| Formula | Space group | Case | Method | Result |
|---|---|---|---|---|
| Nb₂Ir₂GaSb | I-42d | V_Sb | r²SCAN with HSE06 band edges | E_ZPL (hole capture, initial charge 0) 0.50 eV; lattice relaxation energy for hole capture by the 0 charge state 0.07 eV; PL peak position for radiative hole capture by the 0 charge state 0.43 eV; spectral width of the emission at T = 300 K (h⁺ capture, initial q = 0) 0.14 eV |
| NaP₁₅ | P-1 | C_P, site 2i at 0.02 0.44 0.34 | r²SCAN+rVV10 with HSE06 band edges | ZPL energy for electron capture by the 0 charge state 1.45 eV; lattice reorganization energy λ (e⁻ capture, initial q = 0) 0.18 eV; mean energy of the phonons coupled to electron capture by a center of charge 0 32 meV; peak photon energy emitted if electron capture by the 0 charge state is radiative 1.28 eV |